Calculated properties

Compound; Space group; Case; Functional; Remark; Result
monoclinic F₂FeNaO₆P₂; P2₁/c; -; r²SCAN+U; -; "Bader volume averaged over Na sites 9.0 Å3; Bader volume averaged over Fe sites 7.5 Å3; Bader volume averaged over P sites 2.8 Å3; Bader volume averaged over O sites 15.7 Å3; Bader volume averaged over F sites 15.5 Å3"
Rb2PdF6; Fm-3m; -; DFT (r2SCAN); -; "1D u_rms(Rb) at 298 K 0.149 angstrom; 1D u_rms(Pd) at 298 K 0.123 angstrom; 1D u_rms(F) at 298 K 0.164 angstrom"
orthorhombic MgP₂Sr₂; Cmc2₁; -; r²SCAN+rVV10; -; "C11 107 GPa; C12 28.5 GPa; C13 29.2 GPa; C22 81.8 GPa; C23 34.3 GPa; C33 69.3 GPa"
Sr3Ni4Sb4; I-42m; La substituting for Sr, 1 in 9; DFT (LDA); -; N(E) within ~0.4 eV of E_F 0.686 states/eV per atom
tetragonal Be₂SSe₄Zn₃; I4̄m2; -; GW (G0W0@r²SCAN); -; computed smallest direct gap 3.349 eV
rhombohedral Co₂La₂Si; R3̄m; -; DFT (r2SCAN); -; "lattice parameter a 3.930 angstrom; cell length c 26.18 angstrom; density ρ 6.026 g/cm³; average nearest-neighbor distance 2.552 angstrom"
rhombohedral RBBF; R32; holes in the valence band; HSE06 + spin-orbit coupling; -; "Seebeck coefficient S at T = 300 K and doping concentration 1e+18 cm⁻³ 717 uV/K; Seebeck coefficient S at T = 300 K and doping concentration 1e+19 cm⁻³ 519 uV/K; Seebeck coefficient S at T = 300 K and doping concentration 1e+20 cm⁻³ 321 uV/K; Seebeck coefficient S at T = 300 K and doping concentration 1e+21 cm⁻³ 129 uV/K"
rhombohedral ordered Ni₄Ga₀.₅Al₀.₅; R3̄m; -; DFT (r2SCAN); -; bulk modulus B 204 GPa
Cu27Se16; Pmm2; -; DFT (r2SCAN); -; "density ρ 6.81 g/cm³; E_compound − E_competing phases 25 meV/atom; cohesive energy 3.54 eV per atom; DOS at the Fermi level 0.63 per eV per atom"
Pd4PtAg4; I4/mmm; +1% uniaxial strain along [001]; DFT (r2SCAN); -; "lattice parameter a 8.507 angstrom; cell length c 3.953 angstrom; density ρ 12.22 g/cm³; average nearest-neighbor distance 2.803 angstrom; minimum first-shell distance around Ag 2.803 angstrom; longest Ag–neighbour distance in the first coordination sphere 2.884 angstrom"
cubic CoV; Pm3̄m; [111] axis strained uniaxially by +1.5%; PET-OMat-S (machine-learned potential); -; cell volume per atom 12.2 Å³/atom
tetragonal MgF₂ (101)/orthorhombic PtF₄ (110) stack, coincidence cell 3; -; -; r²SCAN+rVV10; -; "work of separation per unit area 0.783 J/m2; shortest interatomic distance across the interface 1.95 angstrom; potential step due to the interface dipole -0.917 eV"
orthorhombic Bi₂S₂Se; Pnnm; -; PET-OMAD-S+D3(BJ) (machine-learned potential); -; bulk modulus B 34 GPa
orthorhombic GeMn₄P; Pnma; -; DFT (r2SCAN); -; magnetization M 0.27 μB/atom
monoclinic As₂Ca₆Cl₃P; C2/m; -; r²SCAN+rVV10; -; "energy above the ground-state hull 29 meV/atom; cohesive energy 4.19 eV per atom; density ρ 2.83 g/cm³"
Sr3BeN2O; P4/mmm; (110) surface, 10.6 Å film; hybrid DFT (HSE06); -; surface energy γ 0.55 J/m2
Ni2Se3O8; C2/c; -; r²SCAN+U; -; cell volume per atom 14.0 Å³/atom
Cs2Sb2O5; P1; -; hybrid DFT (HSE06); -; computed E_g 4.68 eV
GdInBr6; C2; -; r²SCAN+rVV10; -; "gadolinium electric field gradient (V_zz) 2.90 ×10²¹ V/m²; asymmetry parameter of the electric field gradient at Gd 0.32; absolute value of eQV_zz/h at the gadolinium nucleus 89.1 MHz; Gd NQR frequency ν_NQR (highest line) 45.3 MHz; indium electric field gradient (V_zz) -0.86 ×10²¹ V/m²; asymmetry parameter of the electric field gradient at In 0.37"
IrSiTe; P21/c; -; GAM; -; conduction-band effective mass 0.81 m_e
hexagonal AlGa₂Zn₃; P6₃/mmc; -; DFT (r2SCAN); -; resistivity–mean free path product along the worst axis 7.51 ×10⁻¹⁶ Ω m²
orthorhombic CdEuGeSe₄; Ama2; -; r²SCAN+rVV10; -; cell volume per atom 26.8 Å³/atom
hexagonal Ni₃Si₂Y; P6/mmm; -; DFT (r2SCAN); -; "shear modulus 84.2 GPa; Young's modulus of elasticity 216 GPa; Poisson's ratio ν 0.28; density ρ 6.48 g/cm³; inverse volume compressibility 163 GPa"
a-(Al₂O₃)₀.₄₄₂(Li₂O)₀.₂₂₁(SiO₂)₀.₂₃(P₂O₅)₀.₁₀₆; -; -; r²SCAN with HSE06's shift; a learned potential made the glass; "computed E_g (Tauc) 6.292 eV; refractive index n at λ = 633 nm 1.602"